Computed values

According to r2SCAN with HSE06 band edges, a scandium monosilicide/3C-SiC(110) stack (remark: this method failed its lab check) has an electron barrier of 0.45 eV and a hole barrier of 1.77 eV.
According to DFT (r2SCAN), ErCoC2 [Amm2] has a percent change of axes for 1 percent of volume (a) of 0.57, a percent change of axes for 1 percent of volume (b) of 0.20 and a percent change of axes for 1 percent of volume (c) of 0.23.
At the DFT (r2SCAN) level, BiOF (bismuth oxyfluoride) [#57] shows an energy of formation of -1.95 eV/atom.
According to DFT (r2SCAN), Ca4ZnTa3N8 [#166] has a quadrupole coupling size (Ta) of 1093 MHz and a highest NQR line (Ta) of 234 MHz.
According to hybrid DFT (HSE06), a S_Cl center in Hg2P3Cl [#15] has a transition level above valence band (+1/-1) of 0.81 eV and a transition level below conduction band (+1/-1) of 0.93 eV.
According to DFT (r2SCAN), V12Si3As [#47] has a magnetisation of 0.091 T and a spin polarisation at Fermi level of -25 %.
At the r2SCAN + SOC level, Ti4Co3 [#148] shows a spin magnetisation of 0.10 T.
At the r2SCAN+rVV10 level, Pt2Bi3Te [P-3m1] shows a mean Bader charge (Pt) of -0.80 e, a mean Bader charge (Bi) of 0.49 e and a mean Bader charge (Te) of 0.13 e.